{"formula": "SmScFe2Si2", "sg": "P4/nmm", "xc": "DFT (r2SCAN)", "remark": "4f moments left out", "maximum magnetic moment on an individual atom [μ_B]": 2.60, "volume magnetization μ_0M [T]": 0.50, "magnitude of the spin polarization at the Fermi level [%]": 3, "energy advantage of parallel spin alignment over the best alternative arrangement [meV per magnetic atom]": 10}
{"formula": "CaMgAu", "sg": "P-62m", "xc": "DFT (r2SCAN)", "bulk modulus [GPa]": 54}
{"formula": "MgGe0.75Ti0.25O3", "sg": "R-3", "case": "random substitutional alloy", "xc": "DFT (r2SCAN)", "energy of mixing [meV per atom]": 11.6, "mixing enthalpy interaction parameter [eV per shared site]": 0.310, "density [g/cc]": 4.69, "volume expansion relative to Vegard's rule [%]": 0.1}
{"formula": "amorphous lanthanum silicon oxynitride (La0.58Si0.42O1.466N0.163)", "xc": "a learned potential", "density [g/cc]": 4.987, "number density n [atoms/nm³]": 66.843, "mean cation coordination number": 5.898}
{"formula": "PrTi2Al20", "sg": "Fd-3m", "case": "(110) surface, ending in 1.5 Al (out of 5 Al) over half a plane of TiAl, 2 Al, 3.5 Al (out of 5 Al) and PrTiAl5", "xc": "DFT (r2SCAN)", "E_surf [J/m^2]": 1.34}
{"formula": "CdRh2S4", "sg": "Fd-3m", "xc": "DFT (r2SCAN)", "computed band gap E_g [eV]": 1.07}
{"formula": "yttrium diboride (10-11)/tungsten disulfide (0001) stack", "xc": "r²SCAN+rVV10", "minimum interfacial distance [Å]": 2.82, "interfacial dipole energy [eV]": -1.06}
{"formula": "Ti3AlC2", "sg": "P63/mmc", "case": "electrons", "xc": "r²SCAN + spin-orbit coupling", "remark": "The undoped crystal's own electrons and holes change the coefficient by 10 μV/K or more up to 10²¹ per cm³ at 300 K, up to 10²¹ at 600 K and up to 10²¹ at 900 K, and the second set's often at heavier doping and lower temperature too. Those values, of which some even have their sign reversed, hang on the overlap, and on giving electrons and holes the same relaxation time. r2SCAN can close a real gap. HSE06 gives these bands no gap", "thermoelectric power at 900 K and a carrier density of 1e+18 cm⁻³ [uV/K]": 22, "thermoelectric power at 900 K and a carrier density of 1e+19 cm⁻³ [uV/K]": 22, "thermoelectric power at 900 K and a carrier density of 1e+20 cm⁻³ [uV/K]": 21, "thermoelectric power at 900 K and a carrier density of 1e+21 cm⁻³ [uV/K]": 18}